Calculated properties

spinel copper thiochromite / PBEsol+DMFT at 600 K with a fixed double counting / share of the density of states projected onto magnetic ions at the poorer gap edge in dynamical mean-field theory (0 if there is no gap or a wide band sets it): 0.00 %
Pd3In7 (Im-3m) / r²SCAN / imaginary part of the interband dielectric function at 0.5 eV: 34 / imaginary part of the interband dielectric function at 0.75 eV: 37 / imaginary part of the interband dielectric function at 1 eV: 39 / imaginary part of the interband dielectric function at 1.25 eV: 45 / imaginary part of the interband dielectric function at 1.5 eV: 43 / imaginary part of the interband dielectric function at 2 eV: 28